Simulation summary

rhombohedral Cd₃Pd₃RhTb in #166; r2SCAN meta-GGA (remark: 4f moments left out); total spin moment 0.00 μB/formula unit
rhombohedral Cu₂CdMgO₄ in #160; vdW-DF-C09; total spin moment 0.00 μB/formula unit
tetragonal Fe₄₇LiGe₁₆ in #139; r2SCAN meta-GGA; total spin moment 122.67 μB/formula unit
orthorhombic Zn₃Pd₂Mn in #47; r2SCAN meta-GGA; total spin moment 3.77 μB/formula unit
tetragonal Al₄RhEuSi₂ in #123; r2SCAN meta-GGA (remark: other calculations of this phase find no net moment); total spin moment 6.86 μB/formula unit
CsCl-type CoSi in Pm-3m; WC; total spin moment 0.49 μB/formula unit
orthorhombic Ir₁₃Fe₃ in #38; r2SCAN+rVV10 (remark: other calculations of this phase find no net moment); total spin moment 10.08 μB/formula unit
trigonal Zr₄P₂Te₃ in #164; r2SCAN+rVV10; total spin moment 0.00 μB/formula unit
monoclinic MnCr₃Se₄ in #10; GGA-PBEsol (remark: another spin order may be lower); total spin moment 0.73 μB/formula unit
orthorhombic TlRbCl₂F₂ in #63; HSEsol; total spin moment 0.00 μB/formula unit
cubic Cu₃BaLi₄F₁₂ in #204; r2SCAN meta-GGA; total spin moment 3.0 μB/formula unit
tetragonal LiRb₂SeI in #129; r2SCAN meta-GGA; total spin moment 0.00 μB/formula unit
orthorhombic Nb₇Ti₂S in #38; r2SCAN meta-GGA; total spin moment 0.00 μB/formula unit
Nb3Ir in Pm-3n; r2SCAN meta-GGA; total spin moment 0.00 μB/formula unit
monoclinic Co₂Ba₄P₃Cl₃ in #12; GGA-PBEsol (remark: another spin order may be lower); total spin moment 3.59 μB/formula unit
tetragonal PbNi₂Co in #123; optB88-vdW+SOC (remark: another spin order may be lower); total spin moment 1.13 μB/formula unit